Simulation summary

1. amorphous HfO2, Ag on Hf's site, mean over sites: HSE06 (remark: this method missed its lab check; a learned potential made the glass) Et − EV, vertical transition 0 → -1 2.93 eV, vertical charge transition level below the CBM, charge 0 to -1 2.69 eV, Et − EV, vertical transition -1 → -2 3.05 eV, vertical charge transition level below the CBM, charge -1 to -2 2.57 eV, Et − EV, vertical transition -2 → -1 0.71 eV, vertical charge transition level below the CBM, charge -2 to -1 4.91 eV
2. Nb₂O₅ glass, lithium interstitial defect, mean over sites: HSE06 (remark: this method missed its lab check; a learned potential made the glass; only 1 of 6 sites gave a value) Et − EV, vertical transition 0 → +1 3.34 eV, vertical charge transition level below the CBM, charge 0 to +1 1.00 eV
3. Ga₂O₃ glass, antimony on the gallium site, mean over sites: HSE06 (remark: this method missed its lab check; a learned potential made the glass) Et − EV, vertical transition +1 → +2 1.16 eV, vertical charge transition level below the CBM, charge +1 to +2 2.59 eV, Et − EV, vertical transition +1 → 0 3.71 eV, vertical charge transition level below the CBM, charge +1 to 0 0.04 eV, Et − EV, vertical transition 0 → +1 0.47 eV, vertical charge transition level below the CBM, charge 0 to +1 3.28 eV
4. ZrO₂ glass, aluminum interstitial defect, mean over sites: HSE06 (remark: this method missed its lab check; a learned potential made the glass) Et − EV, vertical transition +1 → +2 2.66 eV, vertical charge transition level below the CBM, charge +1 to +2 2.54 eV
5. SiN₁.₃₃₃ glass, tungsten on the silicon site, mean over sites: HSE06 (remark: this method missed its lab check in oxides; a learned potential made the glass) Et − EV, vertical transition +2 → +1 1.63 eV, vertical charge transition level below the CBM, charge +2 to +1 2.58 eV, Et − EV, vertical transition +1 → 0 2.90 eV, vertical charge transition level below the CBM, charge +1 to 0 1.31 eV, Et − EV, vertical transition 0 → +1 0.92 eV, vertical charge transition level below the CBM, charge 0 to +1 3.31 eV
6. Ta₂O₅ glass, lanthanum on the tantalum site, mean over sites: HSE06 (remark: this method missed its lab check; a learned potential made the glass) Et − EV, vertical transition -1 → -2 3.35 eV, vertical charge transition level below the CBM, charge -1 to -2 1.53 eV
7. amorphous Y2O3, Ga on Y's site, mean over sites: HSE06 (remark: this method missed its lab check; a learned potential made the glass) Et − EV, vertical transition -1 → 0 2.00 eV, vertical charge transition level below the CBM, charge -1 to 0 3.20 eV, Et − EV, vertical transition -1 → -2 4.85 eV, vertical charge transition level below the CBM, charge -1 to -2 0.34 eV, Et − EV, vertical transition -2 → -1 1.92 eV, vertical charge transition level below the CBM, charge -2 to -1 3.28 eV
8. SrTiO₃ glass, fluorine interstitial defect, mean over sites: HSE06 (remark: this method missed its lab check; a learned potential made the glass) Et − EV, vertical transition 0 → -1 3.01 eV, vertical charge transition level below the CBM, charge 0 to -1 1.83 eV
9. GeO₂ glass, tungsten on the germanium site, mean over sites: HSE06 (remark: this method missed its lab check; a learned potential made the glass; only 2 of 6 sites gave a value) Et − EV, vertical transition 0 → -1 5.89 eV, vertical charge transition level below the CBM, charge 0 to -1 -0.62 eV
10. HfSiO₄ glass, gadolinium on the hafnium site, mean over sites: HSE06 (remark: this method missed its lab check; a learned potential made the glass) Et − EV, vertical transition 0 → -1 2.98 eV, vertical charge transition level below the CBM, charge 0 to -1 2.95 eV
11. InGaZnO₄ glass, ruthenium on the indium site, mean over sites: HSE06 (remark: this method missed its lab check; a learned potential made the glass; only 2 of 6 sites gave a value) Et − EV, vertical transition +2 → +3 -0.66 eV, vertical charge transition level below the CBM, charge +2 to +3 3.35 eV
12. Al₂SiO₅ glass, gallium on the aluminum site, mean over sites: HSE06 (remark: this method missed its lab check; a learned potential made the glass; HSE06 spreads holes too much in silica; often inside a band) Et − EV, vertical transition -1 → -2 6.51 eV, vertical charge transition level below the CBM, charge -1 to -2 -0.77 eV
13. amorphous Si2N2O, Gd on Si's site, mean over sites: HSE06 (remark: this method missed its lab check in oxides; a learned potential made the glass) Et − EV, vertical transition 0 → -1 1.90 eV, vertical charge transition level below the CBM, charge 0 to -1 2.88 eV
14. amorphous La2Hf2O7, Ta on Hf's site, mean over sites: HSE06 (remark: this method missed its lab check; a learned potential made the glass; only 2 of 6 sites gave a value) Et − EV, vertical transition 0 → -1 5.41 eV, vertical charge transition level below the CBM, charge 0 to -1 0.02 eV
15. Al₂MgO₄ glass, carbon interstitial defect, mean over sites: HSE06 (remark: this method missed its lab check; a learned potential made the glass) Et − EV, vertical transition +3 → +2 3.39 eV, vertical charge transition level below the CBM, charge +3 to +2 1.75 eV, Et − EV, vertical transition +1 → +2 0.70 eV, vertical charge transition level below the CBM, charge +1 to +2 4.47 eV, Et − EV, vertical transition +1 → 0 5.16 eV, vertical charge transition level below the CBM, charge +1 to 0 -0.02 eV
16. La₂Si₂O₇ glass, hafnium on the lanthanum site, mean over sites: HSE06 (remark: this method missed its lab check; a learned potential made the glass; only 2 of 6 sites gave a value) Et − EV, vertical transition 0 → -1 5.41 eV, vertical charge transition level below the CBM, charge 0 to -1 0.44 eV
17. Zr₂Al₂O₇ glass, cobalt on the aluminum site, mean over sites: HSE06 (remark: this method missed its lab check; a learned potential made the glass; only 3 of 6 sites gave a value) Et − EV, vertical transition 0 → +1 0.24 eV, vertical charge transition level below the CBM, charge 0 to +1 5.05 eV
18. La₂O₃ glass, lithium interstitial defect, mean over sites: HSE06 (remark: this method missed its lab check; a learned potential made the glass; only 3 of 6 sites gave a value) Et − EV, vertical transition 0 → +1 2.82 eV, vertical charge transition level below the CBM, charge 0 to +1 1.98 eV